DFT results

Within MACE-MPA-0 (machine-learned potential), wurtz-stannite MgCu₂SiSe₄ is found to have a cell volume V (16 atoms) of 361.5 Å³ and a volume per atom of 22.60 Å³.
Li₃Ca₂SbO₆ (C2/m) was studied in DFT (r2SCAN), where its volume of the unit cell (Z = 2) equals 271.4 Å³.
MgMn₂Bi₂ (P4₂/nnm) was studied in r2SCAN+rVV10, where its cell volume V equals 281.5 Å³, its number of formula units Z equals 2 and its volume per atom equals 28.15 Å³.
Within DFT-PBE, SmPdGa₃ (I4mm) is found to have a cell volume V (Z = 2) of 196.0 Å³.
Within hybrid DFT (HSE06), NaLi₂BiBr₆ (R3) is found to have a unit cell volume (hexagonal axes) of 858.7 Å³, a number of formula units Z of 3 and a volume per atom of 28.62 Å³.
Within hybrid DFT (HSE06), Y₂GaInN₄ (Cmmm) is found to have a unit cell volume of 212.6 Å³ and a number of atoms in the cell of 16.
ScSbSe2Te (P2/m) was studied in rev-vdW-DF2, where its volume of the conventional unit cell equals 276.5 Å³, its number of atoms in the cell equals 10 and its volume per atom equals 27.65 Å³.
Within DFT (r2SCAN), FeCo₆Ga₅ (Cmmm) is found to have a volume of the conventional unit cell (24 atoms) of 279.4 Å³.